DFT results

According to r2SCAN meta-GGA, Ca8Zn2Ga (C2/m) has a stiffness coefficient c46 of 2.7 GPa.

At the MS2 level, CsCl-type TlI (Pm-3m) shows a TO phonon frequency at Γ of 28.9 cm^-1. Experimentally, TlI (Pm-3m) has a zone-centre TO phonon of 52 cm⁻¹ (CsCl type).